DFT results

When Sn₂₉Ni₁₆La₁₂Sr₄Sb₃ (Cmm2) is calculated with DFT (PBEsol), the density is 7.61 g/cm3, the formation energy ΔEcp relative to the most competing phases is 16 meV atom⁻¹ and the density of states at the Fermi level is 0.47 per eV per atom.
We ran r²SCAN+rVV10 on GaAgO₂ (Pna2₁) and found that its density is 6.49 g/cm3, its formation energy ΔEcp relative to the most competing phases is 109 meV atom⁻¹ and its atomisation energy per atom is 4.33 eV per atom.
We ran r²SCAN+rVV10 on a-Al₀.₅₂Hf₀.₄₈O₀.₈N₀.₆₃ (remark: a learned potential made the glass) and found that its density is 6.869 g/cm3, its E is 171.757 GPa, its mean cation coordination number is 5.016, its average bond length d_avg is 2.009 Å and its E_form is -2.553 eV per atom.
When AlGd₂Ge₆ (C2/m) is calculated with DFT (r2SCAN), the density is 7.01 g/cm3, the formation energy ΔEcp relative to the most competing phases is 30 meV atom⁻¹, the atomisation energy per atom is 4.32 eV per atom and the density of states at the Fermi level is 0.26 per eV per atom.
When ScNbO3 (Pbca) is calculated with DFT (r2SCAN), the density is 5.09 g/cm3, the formation energy ΔEcp relative to the most competing phases is 57 meV atom⁻¹ and the atomisation energy per atom is 6.99 eV per atom.
We ran DFT (r2SCAN) on SnLi₂Te₃ (Cc) and found that its density is 4.34 g/cm3, its formation energy ΔEcp relative to the most competing phases is -1 meV atom⁻¹ and its atomisation energy per atom is 2.89 eV per atom.
When Pb3SiGe4 (Pmm2) is calculated with DFT (r2SCAN), the density is 6.762 g/cm3, the mean nearest-neighbor separation is 2.561 Å, the lattice parameter a is 4.213 Å, the b is 8.711 Å, the unit-cell parameter c is 6.292 Å and the average distance from Ge to its 4 nearest neighbors is 2.594 Å.
We ran r²SCAN+rVV10 on a-SnO₂-Al₂O₃-In₂O₃ (molar ratio 65.8:26.8:7.4) (remark: a learned potential made the glass) and found that its density is 5.59 g/cm3.
When PdMgLa₂O₆ (P2₁/c) is calculated with r²SCAN+rVV10, the density is 6.86 g/cm3, the formation energy ΔEcp relative to the most competing phases is -84 meV atom⁻¹ and the atomisation energy per atom is 5.95 eV per atom.
We ran r²SCAN+rVV10 on La₃Sb₂S (Fddd) and found that its density is 6.08 g/cm3, its formation energy ΔEcp relative to the most competing phases is 32 meV atom⁻¹, its atomisation energy per atom is 5.36 eV per atom and its density of states at the Fermi level is 0.34 per eV per atom.
When OsRe₄C (P3̄m1) is calculated with DFT (r2SCAN), the density is 20.15 g/cm3, the formation energy ΔEcp relative to the most competing phases is 29 meV atom⁻¹, the atomisation energy per atom is 7.70 eV per atom and the density of states at the Fermi level is 0.45 per eV per atom.
We ran DFT (r2SCAN) on Zr₂O (I4₁/amd) and found that its density is 6.89 g/cm3, its formation energy ΔEcp relative to the most competing phases is 80 meV atom⁻¹, its atomisation energy per atom is 6.65 eV per atom and its density of states at the Fermi level is 0.33 per eV per atom.
We ran r²SCAN+rVV10 on amorphous Sb14Se64Te13S9 and found that its density is 4.640 g/cm3, its E is 14.613 GPa and its average bond length d_avg is 2.516 Å.
Experimentally, NbO2 (tetragonal, I41/a) has a density of 5.9 g/cm³ (theoretical density) and a cohesive energy of 6.9272 eV per atom (0 K). When NbO₂ (P2₁) (no spin) is calculated with DFT (r2SCAN), the density is 5.82 g/cm3 and the atomisation energy per atom is 6.78 eV per atom.
When TaSnO₃ (C2) is calculated with DFT (r2SCAN), the density is 6.91 g/cm3, the formation energy ΔEcp relative to the most competing phases is 108 meV atom⁻¹, the atomisation energy per atom is 6.31 eV per atom and the density of states at the Fermi level is 0.01 per eV per atom.
When AgLiAt₂ (P4̄2₁m) is calculated with DFT (r2SCAN), the density is 6.93 g/cm3 and the formation energy ΔEcp relative to the most competing phases is 42 meV atom⁻¹.
When CoLa₂CaO₆ (R3̄) is calculated with r²SCAN+U, the density is 6.13 g/cm3 and the formation energy ΔEcp relative to the most competing phases is 43 meV atom⁻¹.
We ran DFT (r2SCAN) on Cr₅Se₈ (C2/m) and found that its density is 5.56 g/cm3, its formation energy ΔEcp relative to the most competing phases is 4 meV atom⁻¹, its atomisation energy per atom is 3.69 eV per atom and its density of states at the Fermi level is 0.29 per eV per atom.
When Nb₂HgO₆ (C2/m) is calculated with DFT (r2SCAN), the density is 6.52 g/cm3, the formation energy ΔEcp relative to the most competing phases is 8 meV atom⁻¹ and the atomisation energy per atom is 5.72 eV per atom.
When a-Se₇₁Ge₂₉ is calculated with r²SCAN+rVV10 (remark: a learned potential made the glass), the density is 4.09 g/cm3.
When PbBiO₅P (P1̄) is calculated with DFT (r2SCAN), the density is 7.17 g/cm3, the formation energy ΔEcp relative to the most competing phases is -3 meV atom⁻¹ and the atomisation energy per atom is 4.76 eV per atom.
When Cr2GeC (211 MAX phase, P63/mmc) is measured, the density is 6.9 g/cm³. When Cr2GeC (P63/mmc) is calculated with DFT (PBEsol), the density is 7.21 g/cm3, the formation energy ΔEcp relative to the most competing phases is 0 meV atom⁻¹ and the density of states at the Fermi level is 0.80 per eV per atom.
When Pt₂Cu₃Ti₅ (P3m1) is calculated with DFT (r2SCAN), the density is 9.022 g/cm3, the mean nearest-neighbor separation is 2.688 Å, the lattice parameter a is 2.841 Å, the unit-cell parameter c is 21.59 Å and the mean bond length between the Pt site and its 12 nearest neighbours is 2.770 Å.
When La₃AsS₂ (I4/mmm) is calculated with DFT (r2SCAN), the density is 5.70 g/cm3, the formation energy ΔEcp relative to the most competing phases is 12 meV atom⁻¹, the atomisation energy per atom is 5.67 eV per atom and the density of states at the Fermi level is 0.44 per eV per atom.